Calculated properties

trigonal Fr2MgZnI6 (No. 164) / r2SCAN (remark: without LO-TO splitting) / highest-frequency Γ mode without LO–TO splitting 226 cm^-1
TiNbVW (F-43m), +1.5% biaxial strain in the (001) plane / PBEsol (remark: without LO-TO splitting) / highest-frequency Γ mode without LO–TO splitting 237 cm^-1